{"formula": "Cu2Mg2Sr3As4", "sg": "#164", "case": "Li_{Mg} defect, optimal growth conditions for forming the defect", "xc": "r2SCAN with HSE06 band edges", "formation energy at the VBM for charge state 0 [eV]": -0.07, "formation energy at the VBM for charge state -1 [eV]": -0.06}
{"formula": "ordered Zr1.5Ti0.5CSn", "sg": "#156", "case": "uniaxially strained by +3.6% along [11-20]", "xc": "HSE06", "computed band-gap energy [eV]": 0.00}
{"formula": "CaHf8S16", "sg": "P-3m1", "xc": "r2SCAN+rVV10", "average volume per atom [Å3/atom]": 22.8}
{"formula": "YPtAuZn", "sg": "R3m", "xc": "r²SCAN", "remark": "metallic, and in good metals electrons carry most of the heat", "bulk-to-shear modulus ratio": 3.07, "longitudinal elastic wave velocity (vl) [km s⁻¹]": 3.61, "speed of sound (transverse waves) [km s⁻¹]": 1.72, "mean sound speed [km s⁻¹]": 1.93, "Debye characteristic temperature [K]": 214, "κph,min [W/mK]": 0.54}
{"formula": "Ba2AgSbO6", "sg": "I4/m", "case": "-2.4% uniaxial strain along [001]", "xc": "HSE06", "mean transverse normal strain [%]": 0.634}
{"formula": "MoNi3–β-Ga2O3(100) interface", "xc": "r2SCAN with HSE06 band edges", "remark": "this method failed its lab check", "n-type barrier height [eV]": 0.50, "p-type barrier height [eV]": 3.69}
{"formula": "MoSrN3", "sg": "#1", "xc": "HSE06", "computed band-gap energy [eV]": 1.42}
{"formula": "GaAuAg2F6", "sg": "#12", "xc": "r2SCAN with spin–orbit coupling", "r2SCAN+SOC band gap [eV]": 1.62}
{"formula": "ordered Rb0.5Na0.5OH", "sg": "#140", "xc": "G₀W₀@r2SCAN", "computed G₀W₀ quasiparticle band gap [eV]": 7.20}
{"formula": "Sc2MnAlBi", "sg": "P4/nmm", "xc": "r2SCAN+rVV10", "mass per unit volume [g/cm3]": 5.73, "signed distance to the hull of all other phases (positive above) [meV/atom]": 113, "cohesive energy per atom [eV atom⁻¹]": 4.11, "DOS at EF [per eV per atom]": 0.34}
{"formula": "ordered VNbMo0.5W0.5P3", "sg": "#146", "xc": "GGA-PBEsol", "C33 [GPa]": 436.5, "C44 [GPa]": 198.4, "largest normal-mode wavenumber at the simulation cell's Brillouin-zone center [cm-1]": 446.0, "enthalpy of mixing ΔH_mix from the R3 end members VNbMoP3 and VNbWP3 [meV/atom]": -0.349, "Hill-averaged Poisson ratio": 0.239, "longitudinal acoustic velocity (polycrystalline average) [km s⁻¹]": 7.262}
{"formula": "wurtzite GaN", "sg": "#186", "case": "N_{i}-As_{N} complex", "xc": "HSE06", "remark": "As_N–N_i(+3) has rearranged away from the named sites", "pairing energy for Fermi energy at the valence band edge (energy cost of separating the pair) [eV]": 1.60}